Calculated properties

1. Zn3Ga3SbAs2S3 (Cm, no. 8): r²SCAN unit cell volume 534.5 Å³, number of atoms in the cell 24
2. HfVO4 (P4/mmm): r²SCAN unit cell volume 58.54 Å³, number of atoms in the cell 6
3. Ti11Mo10Al59 (C2/m, no. 12): r²SCAN unit cell volume (Z = 2) 2446 Å³
4. Al3GaPAs2Sb (P1): GGA-PBEsol unit cell volume (8 atoms) 189.0 Å³, volume per atom 23.63 Å³
5. Cu4Pb2SeSTe4 (Cm): r²SCAN unit cell volume 658.0 Å³, number of formula units Z 2
6. Cd2ZnS3 (I-4m2, no. 119): PET-MAD-S 1.6 (machine-learned potential) unit cell volume (Z = 2) 279.4 Å³
7. CdGa4Sb4Se (R3m, no. 160): r²SCAN+SOC unit cell volume (hexagonal axes) 865.7 Å³, number of formula units Z 3, volume per atom 28.86 Å³
8. Sr2RhIr4B4 (Fmmm, no. 69): r²SCAN unit cell volume (Z = 4) 636.7 Å³
9. GeSi4C5 (P3m1, no. 156): PET-OMat-S (machine-learned potential) unit cell volume (10 atoms) 108.1 Å³
10. NaIn3P2Te2 (P-4m2): r²SCAN+D3(BJ) unit cell volume 245.9 Å³, number of formula units Z 1, volume per atom 30.73 Å³
11. CaP6 (Pm-3m, no. 221): r²SCAN unit cell volume 194.0 Å³, number of formula units Z 1, volume per atom 27.72 Å³
12. Pd13Al2 (P-1, no. 2): GGA-PBEsol unit cell volume 215.9 Å³, number of formula units Z 1, volume per atom 14.39 Å³
13. RhIrPt7B (R3m, no. 160): r²SCAN unit cell volume (hexagonal axes) 426.3 Å³, number of atoms in the cell 30
14. NiPtAl2 (P4/mmm, no. 123): GGA-PBEsol unit cell volume 52.57 Å³, number of atoms in the cell 4
15. V4NbC4 (I4/m, no. 87): SG4 unit cell volume (18 atoms) 181.4 Å³, volume per atom 10.08 Å³
16. NaInSe2 (I-42d, no. 122): GGA-PBEsol unit cell volume 479.1 Å³, number of atoms in the cell 16
17. Nb4C3 (R-3m, no. 166): r²SCAN unit cell volume (hexagonal axes) 262.3 Å³, number of formula units Z 3
18. Mn3Hg (P-4m2, no. 115): r²SCAN unit cell volume (Z = 1) 66.40 Å³, volume per atom 16.60 Å³
19. Cs2PuO2Br4 (C2/m, no. 12): GGA-PBEsol unit cell volume 573.4 Å³, number of atoms in the cell 18
20. wurtzite BeS (P63mc): rev-vdW-DF2 unit cell volume 57.65 Å³, number of formula units Z 2
21. CuGaSSe (Pmm2, no. 25): PET-OMAD-S (machine-learned potential) unit cell volume 79.23 Å³, number of formula units Z 1, volume per atom 19.81 Å³
22. CaTiSeO6 (P312): r²SCAN unit cell volume (Z = 1) 108.6 Å³, volume per atom 12.06 Å³
23. Li2Fe(AsO4)(CO3) (P2_1/m, no. 11): r²SCAN+U unit cell volume 281.5 Å³, number of atoms in the cell 24
24. Mn8Co4SiGe3 (P-43m, no. 215): r²SCAN unit cell volume 208.0 Å³, number of formula units Z 1
25. rubidium tetrachloroaurate(III) (C2/c, no. 15): RPBE unit cell volume (Z = 4) 919.2 Å³
26. elemental silicon (P4_2/mnm, no. 136): Tersoff (force field) unit cell volume (12 atoms) 277.0 Å³
27. AgZnCdTlS4 (I-4): r²SCAN unit cell volume (16 atoms) 381.6 Å³
28. Ta3Al3C (Fd-3m, no. 227): r²SCAN unit cell volume (112 atoms) 1616 Å³, volume per atom 14.43 Å³
29. Ag2CdGeTe4 (I-4, no. 82): SevenNet-l3i5 (machine-learned potential) unit cell volume 536.5 Å³, number of formula units Z 2
30. Mn2Co3In (Cmmm, no. 65): PET-OMat-S (machine-learned potential) unit cell volume (Z = 2) 152.4 Å³
31. SiGe (P63/mmc): GGA-PBE unit cell volume 73.64 Å³, number of formula units Z 2
32. LiYbCd (P-6m2): GGA-PBEsol unit cell volume (9 atoms) 216.8 Å³, volume per atom 24.08 Å³